Calculated properties

r²SCAN gives FrWCl7 (P-1) a unit-cell volume (Z = 8) of 2280 Å³.
r²SCAN gives orthorhombic Cd₅MgSe₆ (C222) a unit-cell volume of 681.5 Å³ and a number of atoms in the cell of 24.